SevenNet-0 (machine-learned potential) run on Ba2SrZr2TiO9 (space group #164) finished: lowest q = 0 optical phonon frequency ν_opt (minus sign if imaginary) = -88.55 cm-1
GGA-PBEsol run on ScZr2Al (space group #139) finished: lowest q = 0 optical phonon frequency ν_opt (minus sign if imaginary) = 94.21 cm-1, ρph(300 K) in the ab plane = 31.06 uOhm cm, ρc (phonon-limited, 300 K) = 50.88 uOhm cm, λ = 0.752, electron mean free path λ (300 K) = 3.677 nm
r²SCAN run on wurtzite CdSe (space group P63mc) finished: lowest q = 0 optical phonon frequency ν_opt (minus sign if imaginary) = 33.95 cm-1
GGA-PBEsol run on WFeIr2 (space group #123) finished: lowest q = 0 optical phonon frequency ν_opt (minus sign if imaginary) = 93.98 cm-1